Q: What does r2SCAN+D3(BJ) give for Nb2S8SnTi (P-1)?
A: The cell volume V is 248.7 Å³ and the number of formula units Z is 1.

Task: estimate the GFN1-xTB (tight binding) result for B3NP2 (Cmcm).
Answer: cell volume V 314.8 Å³ and number of atoms in the cell 24

Task: estimate the DFT (PBE) result for Li2CaSn (P63/mmc).
Answer: cell volume V 207.0 Å³ and number of formula units Z 2

Task: estimate the rVV10 result for As4Cl4S3Se (Cm).
Answer: cell volume V 584.4 Å³ and number of atoms in the cell 24

Task: estimate the r2SCAN+D3(BJ) result for C10H8Cl2CuI2N2 (P-1).
Answer: cell volume V (25 atoms) 334.8 Å³

Task: estimate the DFT (PBEsol) result for HfPtSi (Pnma).
Answer: cell volume V (Z = 4) 190.1 Å³

Q: What does DFT (PBE) give for CrN3Ta2 (P-62m)?
A: The cell volume V is 64.83 Å³ and the number of formula units Z is 1.

Task: estimate the r2SCAN meta-GGA result for AsSSc3 (Pnma).
Answer: cell volume V (Z = 4) 382.0 Å³

Task: estimate the DFT-LDA result for AlBP2 (P3m1).
Answer: cell volume V 61.75 Å³, number of formula units Z 1 and volume per atom 15.44 Å³

Task: estimate the HSEsol result for Li2CaBeAl2N4 (Pc).
Answer: cell volume V 199.2 Å³ and number of atoms in the cell 20

Task: estimate the r2SCAN meta-GGA result for Ni2Si2U (P4/nmm).
Answer: cell volume V 148.2 Å³ and number of formula units Z 2

Task: estimate the HSE06 hybrid DFT result for MgNb2O6 (Amm2).
Answer: cell volume V (18 atoms) 306.8 Å³ and volume per atom 17.05 Å³